DFT results

Formula & Space group & Method & Result \\
\hline
Pt6In2N & Fm-3m & r²SCAN & unit cell volume 562.1 Å³; number of atoms in the cell 36 \\
Al₄PAsSb₂ & R3m & PBE & volume of the unit cell (hexagonal axes) 625.3 Å³; number of atoms in the cell 24 \\